Crystal  Symmetry  System  Theory  Remark  Result
MgMo<sub>2</sub>O<sub>4</sub>  Fd-3m, cubic  -  r2SCAN+U  -  isochoric specific heat at 298 K 0.470 J/(g K)
Ge<sub>3</sub>Si<sub>11</sub>  R3m, rhombohedral  uniaxial strain ∥ [1-100]: +2.4%  HSE06  without LO-TO splitting  highest zone-center phonon frequency 509 cm-1
Sr<sub>2</sub>Cu<sub>3</sub>SnGe<sub>4</sub>  P-4m2, tetragonal  -  r2SCAN  -  reflectance (450 nm) 50 %; reflectance (550 nm) 49 %; reflectance (633 nm) 52 %; reflectance (650 nm) 53 %
Nb<sub>3</sub>Be<sub>2</sub>  P4/mbm, tetragonal  -  r2SCAN  -  bulk modulus 170 GPa
BiS<sub>2</sub> (bismuth disulfide)  C2/m, monoclinic  scheme: MBD-FI, parts: layers  HSE06 without dispersion (on r2SCAN+rVV10's structures)  -  exfoliation energy in HSE06 without a dispersion term 14.9 meV/Å²
Ca<sub>7</sub>Ru<sub>2</sub>O<sub>12</sub>  R32, rhombohedral  transition: Néel  HSE06 fit to orders  -  mean-field Néel temperature by the fit to orders in HSE06 47 K; Curie-Weiss temperature by the fit to orders in HSE06 -48 K; magnon bandwidth by the fit to orders in HSE06 8 meV; magnon speed by the fit to orders in HSE06 4.2 km/s
LiZn<sub>2</sub>AlSe<sub>4</sub>  I-42m, tetragonal  temperature: 300, mass of: Al, mass: 112.0  Boltzmann equation in r2SCAN, with Al's mass set to 112  -  mean lattice thermal conductivity at 300 K by the Boltzmann equation in r2SCAN, with one element's mass changed 10.96 W/(m K); lattice thermal conductivity in its best direction at 300 K by the Boltzmann equation in r2SCAN, with one element's mass changed 11.95 W/(m K); lattice thermal conductivity in its worst direction at 300 K by the Boltzmann equation in r2SCAN, with one element's mass changed 10.46 W/(m K); ratio of the best direction's lattice thermal conductivity to the worst's at 300 K by the Boltzmann equation in r2SCAN, with one element's mass changed 1.14; mean lattice thermal conductivity with one isotope of each element at 300 K by the Boltzmann equation in r2SCAN, with one element's mass changed 11.32 W/(m K); mean width of the phonons, as a share of their frequency, at 300 K by the Boltzmann equation in r2SCAN, with one element's mass changed 0.97 %
YAuSb  P3m1, trigonal  -  r2SCAN+rVV10  -  electrons per atom (filled shells, Sb 5p) 3.8; band centre from the Fermi level (filled shells, Sb 5p) -3.46 eV